{"formula": "tetragonal TiAgZnGa", "sg": "P4mm", "xc": "HISS", "unit cell volume [Å³]": 62.97, "number of formula units Z": 1}
{"formula": "cubic Fe4Co3Ni", "sg": "Im-3m", "xc": "r2SCAN+rVV10", "unit-cell volume [Å³]": 181.1, "number of atoms in the cell": 16}
{"formula": "cubic CrAl", "sg": "Fd-3m", "xc": "r2SCAN meta-GGA", "cell volume V (16 atoms) [Å³]": 220.3, "volume per atom [Å³]": 13.77}
{"formula": "rhombohedral Li2TaNbO6", "sg": "R3", "xc": "DFT (PBEsol)", "volume of the unit cell (hexagonal axes, 30 atoms) [Å³]": 315.3, "volume per atom [Å³]": 10.51}
{"formula": "tetragonal YbCu2Si2", "sg": "I4/mmm", "xc": "DFT (PBEsol)", "unit-cell volume [Å³]": 151.6, "number of formula units Z": 2}
{"formula": "orthorhombic WMoNi2P4", "sg": "Pmmn", "xc": "r2SCAN meta-GGA", "unit-cell volume (16 atoms) [Å³]": 214.4}
{"formula": "trigonal Nb3MoS7Se", "sg": "P3m1", "xc": "r2SCAN+D3(BJ)", "unit cell volume [Å³]": 232.3, "number of formula units Z": 1}
{"formula": "hexagonal Ni8SiGe3", "sg": "P-6m2", "xc": "PET-OMat-S (machine-learned potential)", "cell volume [Å³]": 139.6, "number of formula units Z": 1, "volume per atom [Å³]": 11.63}
{"formula": "trigonal Pd3P2Se6S2", "sg": "P-3m1", "xc": "r2SCAN+rVV10", "conventional cell volume [Å³]": 325.4, "number of formula units Z": 1}
{"formula": "orthorhombic Y3WO7", "sg": "Cmcm", "xc": "r2SCAN+U", "cell volume [Å³]": 574.6, "number of formula units Z": 4}
{"formula": "CoGeO3", "sg": "R32", "xc": "SevenNet-l3i5 (machine-learned potential)", "unit cell volume (hexagonal axes) [Å³]": 303.3, "number of formula units Z": 6}
{"formula": "triclinic Au2HgSiSeTe3", "sg": "P1", "xc": "DFT (PBEsol)", "volume of the conventional unit cell [Å³]": 458.9, "number of atoms in the cell": 16}
{"formula": "AgZn2AlSe4", "sg": "I-42m", "xc": "r2SCAN meta-GGA", "volume of the conventional unit cell (Z = 2) [Å³]": 378.6}
{"formula": "tetragonal NbCo4Al5", "sg": "P4/mmm", "xc": "DFT (PBEsol)", "unit cell volume (Z = 1) [Å³]": 122.5, "volume per atom [Å³]": 12.25}
{"formula": "Pd8Ag5Au", "sg": "C2/m", "xc": "PET-OMAD-S (machine-learned potential)", "unit cell volume (28 atoms) [Å³]": 431.2}
{"formula": "orthorhombic W3O8", "sg": "Cmmm", "xc": "PET-OMat-S (machine-learned potential)", "unit-cell volume [Å³]": 267.2, "number of atoms in the cell": 22, "volume per atom [Å³]": 12.15}